Q: What does HSE06 + SOC give for p-type carriers in CoSbP [#14]?
A: The thermoelectric power at 900 K and a carrier density of 1e+18 cm⁻³ is 102 μV K⁻¹, the thermoelectric power at 900 K and a carrier density of 1e+19 cm⁻³ is 152 μV K⁻¹, the thermoelectric power at 900 K and a carrier density of 1e+20 cm⁻³ is 209 μV K⁻¹ and the thermoelectric power at 900 K and a carrier density of 1e+21 cm⁻³ is 101 μV K⁻¹.

Task: estimate the r²SCAN + SOC result for electrons as charge carriers in Ba(OH)Br·2H₂O [#129].
Answer: thermoelectric power at 900 K and a carrier density of 1e+18 cm⁻³ -603 μV K⁻¹, thermoelectric power at 900 K and a carrier density of 1e+19 cm⁻³ -405 μV K⁻¹, thermoelectric power at 900 K and a carrier density of 1e+20 cm⁻³ -212 μV K⁻¹ and thermoelectric power at 900 K and a carrier density of 1e+21 cm⁻³ -58 μV K⁻¹

Task: estimate the r²SCAN + SOC result for electrons as charge carriers in Ca₂ZnN₂ [#139] (remark: The undoped crystal's own electrons and holes change the coefficient by 10 μV/K or more up to 10¹⁹ per cm³ at 900 K, and the second set's often at heavier doping and lower temperature too. Those values hang on the gap, and on giving electrons and holes the same relaxation time. r2SCAN usually makes a gap too narrow. HSE06 gives these bands a gap of 1.63 eV).
Answer: thermoelectric power at 900 K and a carrier density of 1e+18 cm⁻³ -292 μV K⁻¹, thermoelectric power at 900 K and a carrier density of 1e+19 cm⁻³ -547 μV K⁻¹, thermoelectric power at 900 K and a carrier density of 1e+20 cm⁻³ -365 μV K⁻¹ and thermoelectric power at 900 K and a carrier density of 1e+21 cm⁻³ -170 μV K⁻¹

Task: estimate the HSE06 + SOC result for holes in AsTeSe [C2/m].
Answer: thermoelectric power at 900 K and a carrier density of 1e+18 cm⁻³ 162 μV K⁻¹, thermoelectric power at 900 K and a carrier density of 1e+19 cm⁻³ 352 μV K⁻¹, thermoelectric power at 900 K and a carrier density of 1e+20 cm⁻³ 228 μV K⁻¹ and thermoelectric power at 900 K and a carrier density of 1e+21 cm⁻³ 79 μV K⁻¹

Task: estimate the HSE06 + SOC result for holes in Ag2MgInF7 [Imma] (remark: The holes are so heavy that they may hop rather than move in bands, which the calculation assumes).
Answer: thermoelectric power at 900 K and a carrier density of 1e+18 cm⁻³ 880 μV K⁻¹, thermoelectric power at 900 K and a carrier density of 1e+19 cm⁻³ 682 μV K⁻¹, thermoelectric power at 900 K and a carrier density of 1e+20 cm⁻³ 483 μV K⁻¹ and thermoelectric power at 900 K and a carrier density of 1e+21 cm⁻³ 283 μV K⁻¹

Task: estimate the r²SCAN + SOC result for electrons as charge carriers in α-quartz-type gallium orthoarsenate [#152].
Answer: thermoelectric power at 900 K and a carrier density of 1e+18 cm⁻³ -529 μV K⁻¹, thermoelectric power at 900 K and a carrier density of 1e+19 cm⁻³ -332 μV K⁻¹ and thermoelectric power at 900 K and a carrier density of 1e+20 cm⁻³ -152 μV K⁻¹

Q: What does r²SCAN + SOC give for electrons as charge carriers in LaOS [#64]?
A: The thermoelectric power at 900 K and a carrier density of 1e+18 cm⁻³ is -795 μV K⁻¹, the thermoelectric power at 900 K and a carrier density of 1e+19 cm⁻³ is -596 μV K⁻¹, the thermoelectric power at 900 K and a carrier density of 1e+20 cm⁻³ is -398 μV K⁻¹ and the thermoelectric power at 900 K and a carrier density of 1e+21 cm⁻³ is -198 μV K⁻¹.

Task: estimate the r²SCAN + SOC result for electrons in Ca3Ga2N4 [C2/c].
Answer: thermoelectric power at 900 K and a carrier density of 1e+18 cm⁻³ -495 μV K⁻¹, thermoelectric power at 900 K and a carrier density of 1e+19 cm⁻³ -302 μV K⁻¹, thermoelectric power at 900 K and a carrier density of 1e+20 cm⁻³ -148 μV K⁻¹ and thermoelectric power at 900 K and a carrier density of 1e+21 cm⁻³ -91 μV K⁻¹

Q: What does r²SCAN + SOC give for p-type carriers in gamma-palladium dichloride [#14] (remark: The undoped crystal's own electrons and holes change the coefficient by 10 μV/K or more up to 10¹⁸ per cm³ at 600 K and up to 10¹⁹ at 900 K, and the second set's often at heavier doping and lower temperature too. Those values, of which some even have their sign reversed, hang on the gap, and on giving electrons and holes the same relaxation time. r2SCAN usually makes a gap too narrow. HSE06 gives these bands a gap of 2.08 eV)?
A: The thermoelectric power at 900 K and a carrier density of 1e+18 cm⁻³ is -186 μV K⁻¹, the thermoelectric power at 900 K and a carrier density of 1e+19 cm⁻³ is 398 μV K⁻¹, the thermoelectric power at 900 K and a carrier density of 1e+20 cm⁻³ is 381 μV K⁻¹ and the thermoelectric power at 900 K and a carrier density of 1e+21 cm⁻³ is 205 μV K⁻¹.

Task: estimate the HSE06 + SOC result for holes in Ba4Zn3F14 [P-62m] (remark: The holes are so heavy that they may hop rather than move in bands, which the calculation assumes).
Answer: thermoelectric power at 900 K and a carrier density of 1e+18 cm⁻³ 918 μV K⁻¹, thermoelectric power at 900 K and a carrier density of 1e+19 cm⁻³ 719 μV K⁻¹, thermoelectric power at 900 K and a carrier density of 1e+20 cm⁻³ 520 μV K⁻¹ and thermoelectric power at 900 K and a carrier density of 1e+21 cm⁻³ 317 μV K⁻¹

Task: estimate the r²SCAN + SOC result for p-type carriers in ε-indium(II) selenide (remark: The undoped crystal's own electrons and holes change the coefficient by 10 μV/K or more up to 10¹⁸ per cm³ at 900 K, and the second set's often at heavier doping and lower temperature too. Those values hang on the gap, and on giving electrons and holes the same relaxation time. r2SCAN usually makes a gap too narrow. HSE06 gives these bands a gap of 1.13 eV).
Answer: thermoelectric power at 900 K and a carrier density of 1e+18 cm⁻³ 514 μV K⁻¹, thermoelectric power at 900 K and a carrier density of 1e+19 cm⁻³ 363 μV K⁻¹ and thermoelectric power at 900 K and a carrier density of 1e+20 cm⁻³ 174 μV K⁻¹

Task: estimate the HSE06 + SOC result for electrons as charge carriers in ZrSnO₄ [#88].
Answer: thermoelectric power at 900 K and a carrier density of 1e+18 cm⁻³ -557 μV K⁻¹, thermoelectric power at 900 K and a carrier density of 1e+19 cm⁻³ -361 μV K⁻¹, thermoelectric power at 900 K and a carrier density of 1e+20 cm⁻³ -180 μV K⁻¹ and thermoelectric power at 900 K and a carrier density of 1e+21 cm⁻³ -94 μV K⁻¹

Q: What does HSE06 + SOC give for electrons as charge carriers in K₂Pb₂Ge₂O₇ [#147]?
A: The thermoelectric power at 900 K and a carrier density of 1e+18 cm⁻³ is -650 μV K⁻¹, the thermoelectric power at 900 K and a carrier density of 1e+19 cm⁻³ is -452 μV K⁻¹, the thermoelectric power at 900 K and a carrier density of 1e+20 cm⁻³ is -260 μV K⁻¹ and the thermoelectric power at 900 K and a carrier density of 1e+21 cm⁻³ is -108 μV K⁻¹.

Task: estimate the HSE06 + SOC result for electrons in Cu2CdGeSeS3 [Cm].
Answer: thermoelectric power at 900 K and a carrier density of 1e+18 cm⁻³ -416 μV K⁻¹, thermoelectric power at 900 K and a carrier density of 1e+19 cm⁻³ -227 μV K⁻¹ and thermoelectric power at 900 K and a carrier density of 1e+20 cm⁻³ -101 μV K⁻¹

Task: estimate the r²SCAN + SOC result for p-type carriers in cadmium(II) oxide [#225] (remark: The undoped crystal's own electrons and holes change the coefficient by 10 μV/K or more up to 10¹⁹ per cm³ at 300 K, up to 10²⁰ at 600 K and up to 10²¹ at 900 K, and the second set's often at heavier doping and lower temperature too. Those values, of which some even have their sign reversed, hang on the gap, and on giving electrons and holes the same relaxation time. r2SCAN usually makes a gap too narrow. HSE06 gives these bands a gap of 0.88 eV).
Answer: thermoelectric power at 900 K and a carrier density of 1e+18 cm⁻³ 1 μV K⁻¹, thermoelectric power at 900 K and a carrier density of 1e+19 cm⁻³ 16 μV K⁻¹, thermoelectric power at 900 K and a carrier density of 1e+20 cm⁻³ 163 μV K⁻¹ and thermoelectric power at 900 K and a carrier density of 1e+21 cm⁻³ 276 μV K⁻¹

Task: estimate the HSE06 + SOC result for p-type carriers in Ba₂SnS₄ [#14].
Answer: thermoelectric power at 900 K and a carrier density of 1e+18 cm⁻³ 738 μV K⁻¹, thermoelectric power at 900 K and a carrier density of 1e+19 cm⁻³ 540 μV K⁻¹, thermoelectric power at 900 K and a carrier density of 1e+20 cm⁻³ 341 μV K⁻¹ and thermoelectric power at 900 K and a carrier density of 1e+21 cm⁻³ 135 μV K⁻¹

Task: estimate the HSE06 + SOC result for p-type carriers in Ca₃As₂P [#189].
Answer: thermoelectric power at 900 K and a carrier density of 1e+18 cm⁻³ -204 μV K⁻¹, thermoelectric power at 900 K and a carrier density of 1e+19 cm⁻³ 19 μV K⁻¹, thermoelectric power at 900 K and a carrier density of 1e+20 cm⁻³ 197 μV K⁻¹ and thermoelectric power at 900 K and a carrier density of 1e+21 cm⁻³ 76 μV K⁻¹

Task: estimate the HSE06 + SOC result for electrons as charge carriers in 1T-titanium(IV) sulfide [#164].
Answer: thermoelectric power at 900 K and a carrier density of 1e+18 cm⁻³ 73 μV K⁻¹, thermoelectric power at 900 K and a carrier density of 1e+19 cm⁻³ -263 μV K⁻¹, thermoelectric power at 900 K and a carrier density of 1e+20 cm⁻³ -344 μV K⁻¹ and thermoelectric power at 900 K and a carrier density of 1e+21 cm⁻³ -171 μV K⁻¹

Q: What does r²SCAN + SOC give for electrons as charge carriers in zinc molybdenum oxide [#15]?
A: The thermoelectric power at 900 K and a carrier density of 1e+18 cm⁻³ is -787 μV K⁻¹, the thermoelectric power at 900 K and a carrier density of 1e+19 cm⁻³ is -589 μV K⁻¹, the thermoelectric power at 900 K and a carrier density of 1e+20 cm⁻³ is -391 μV K⁻¹ and the thermoelectric power at 900 K and a carrier density of 1e+21 cm⁻³ is -196 μV K⁻¹.

Task: estimate the r²SCAN + SOC result for p-type carriers in sulvanite-type copper tantalum sulfide.
Answer: thermoelectric power at 900 K and a carrier density of 1e+18 cm⁻³ 761 μV K⁻¹, thermoelectric power at 900 K and a carrier density of 1e+19 cm⁻³ 563 μV K⁻¹, thermoelectric power at 900 K and a carrier density of 1e+20 cm⁻³ 366 μV K⁻¹ and thermoelectric power at 900 K and a carrier density of 1e+21 cm⁻³ 183 μV K⁻¹

Task: estimate the HSE06 result for electrons as charge carriers in TmMgGa [#189].
Answer: thermoelectric power at 900 K and a carrier density of 1e+18 cm⁻³ -36 μV K⁻¹, thermoelectric power at 900 K and a carrier density of 1e+19 cm⁻³ -36 μV K⁻¹, thermoelectric power at 900 K and a carrier density of 1e+20 cm⁻³ -38 μV K⁻¹ and thermoelectric power at 900 K and a carrier density of 1e+21 cm⁻³ -46 μV K⁻¹

Q: What does HSE06 + SOC give for electrons in CaBe2P2 [P-3m1]?
A: The thermoelectric power at 900 K and a carrier density of 1e+18 cm⁻³ is -715 μV K⁻¹, the thermoelectric power at 900 K and a carrier density of 1e+19 cm⁻³ is -519 μV K⁻¹, the thermoelectric power at 900 K and a carrier density of 1e+20 cm⁻³ is -321 μV K⁻¹ and the thermoelectric power at 900 K and a carrier density of 1e+21 cm⁻³ is -130 μV K⁻¹.

Task: estimate the r²SCAN + SOC result for electrons in YCu2ScTe4 [P2/m] (remark: The undoped crystal's own electrons and holes change the coefficient by 10 μV/K or more up to 10¹⁸ per cm³ at 300 K, up to 10¹⁹ at 600 K and up to 10²⁰ at 900 K, and the second set's often at heavier doping and lower temperature too. Those values, of which some even have their sign reversed, hang on the gap, and on giving electrons and holes the same relaxation time. r2SCAN usually makes a gap too narrow. HSE06 gives these bands a gap of 0.49 eV).
Answer: thermoelectric power at 900 K and a carrier density of 1e+18 cm⁻³ 42 μV K⁻¹, thermoelectric power at 900 K and a carrier density of 1e+19 cm⁻³ -18 μV K⁻¹, thermoelectric power at 900 K and a carrier density of 1e+20 cm⁻³ -186 μV K⁻¹ and thermoelectric power at 900 K and a carrier density of 1e+21 cm⁻³ -130 μV K⁻¹